Computed values

Task: estimate the PBEsol result for substitutional Co on the Fe site in Y2Mn3FeSi4 (P-4m2) (substituted fraction x = 1/4) (remark: doubtful).
Answer: total spin magnetic moment of the cell 24.11 Bohr magnetons

Task: estimate the r2SCAN result for HfPtGa (P-62m).
Answer: elastic stiffness constant C11 296 GPa, elastic stiffness constant C12 122 GPa, elastic stiffness constant C13 135 GPa, elastic stiffness constant C33 236 GPa and elastic stiffness constant C44 97.6 GPa

Q: What does PBEsol give for BaSrCdAs2 (Cmc2_1) (under biaxial strain of -2% in the (001) plane) (remark: without LO-TO splitting)?
A: The maximum zone-center phonon frequency (no LO-TO splitting) is 190 cm-1.

Q: What does HSE06 give for K2NaMgBr5 (Cmc21)?
A: The calculated band gap is 5.10 eV.

Task: estimate the r2SCAN result for KCaGd2Y3O5Cl6 (Cm).
Answer: lowest energy among non-FM spin configurations, referenced to FM -33.6 meV per magnetic atom

Q: What does PBEsol give for gamma-brass Cu9In4 (pressure: 2.5 GPa)?
A: The mean atomic volume is 14.0 A^3/atom.

Task: estimate the r2SCAN result for SrAuSbSe3(010) surface (P2_1/m) (4.0 Å thin film).
Answer: work function 4.90 eV

Q: What does PET-OMAD-S (machine-learned potential) give for Zn3SeTe2 (C222)?
A: The lowest q = 0 optical phonon frequency ν_opt (minus sign if imaginary) is 48.49 cm-1.

Q: What does r²SCAN+rVV10 give for Bi2SeS2 (Immm)?
A: The modulus of rigidity is 15.1 GPa, the Young modulus is 40.3 GPa, the Poisson's ratio (μ) is 0.34, the density is 6.33 g cm⁻³, the inverse volume compressibility is 36.0 GPa and the elastic anisotropy (universal index) is 11.

Q: What does r2SCAN give for Sc6Fe2Al (Immm)?
A: The mean Sc Bader volume is 15.0 Å³, the mean Fe Bader volume is 27.8 Å³ and the mean Al Bader volume is 37.6 Å³.

Q: What does r2SCAN give for CaCuGa5 (P4/mmm)?
A: The main component Vzz of the EFG tensor at Ca is 0.25 ×10²¹ V/m², the η of the EFG at Ca is 0.00, the magnitude of CQ(Ca) is 0.244 MHz, the highest pure quadrupole resonance frequency of calcium is 0.052 MHz, the main component Vzz of the EFG tensor at Cu is -0.32 ×10²¹ V/m² and the η of the EFG at Cu is 0.00.

Task: estimate the PBEsol result for BaNa2GeSSe3 (Cm) (under biaxial strain of -1% in the (001) plane).
Answer: average electron effective mass 0.45 m_0

Task: estimate the r²SCAN+rVV10 result for amorphous Hf-Zr-La-Al-O-N (cation ratio Hf:Zr:La:Al = 39:27:26:8, N/(N+O) = 0.42) (remark: a learned potential made the glass; this method failed its lab check; its conductivities tend to be low).
Answer: κAF(300 K) 0.741 W/m-K and thermal diffusivity coefficient at 300 K 0.333 mm²/s

Task: estimate the HSE06 result for In2SnS (I-42d) (under biaxial strain of -1.5% in the (001) plane).
Answer: calculated Eg^dir 0.354 eV, strain energy 2.850 meV per atom and average in-plane stress (tensile positive) -0.946 GPa

Q: What does r2SCAN give for Y4Ge3S12 (R3c)?
A: The E_f is -1.44 eV/atom.

Q: What does r2SCAN give for Sr2Rh2Ir (Immm)?
A: The density of states at the Fermi energy is 0.55 per eV per atom.

Task: estimate the r2SCAN result for SrCaAu2Ge2 (P-3m1).
Answer: inverse volume compressibility 53.3 GPa

Task: estimate the r2SCAN result for CeRuS3 (Pnma).
Answer: closest Ru–S contact distance 2.39 Å and closest Ce–S contact distance 2.70 Å

Q: What does r2SCAN give for Ti2RhAl3 (P6_3/mmc)?
A: The E_f is -0.68 eV/atom.

Q: What does r2SCAN give for HfZrTiIr (Imm2)?
A: The main component Vzz of the EFG tensor at Zr is 9.01 ×10²¹ V/m² and the η of the EFG at Zr is 0.08.

Task: estimate the r²SCAN+rVV10 result for AuNb2Se4 (P3m1).
Answer: interband imaginary permittivity ε″ at 3 eV 11 and interband imaginary permittivity ε″ at 5 eV 13

Q: What does optB86b-vdW give for SnIrSe (P2_1/c)?
A: The net magnetic moment μ is 0.00 Bohr magnetons per atom.

Q: What does r2SCAN give for SrYAgSe2S (Cmcm) (T = 300 K)?
A: The third-order anharmonic force in classically sampled thermal configurations as a percent of the harmonic force is 21, the Γ_4ph as a percentage of Γ_total for heat-carrying phonons is 12 and the off-diagonal contribution to lattice thermal conductivity in percent is 8.

Task: estimate the r2SCAN result for Mg3Au4Ga4 (Immm).
Answer: bare intraband plasma frequency ħω_p 6.00 eV, unscreened plasma energy (minimum over polarisation directions) 5.27 eV, lowest bulk plasmon energy 12.33 eV, plasmonic figure of merit −ε′/ε″ at 633 nm 0.74, solar absorptance at zero transmittance 27 % and T_lum (film thickness 10 nm) 22 %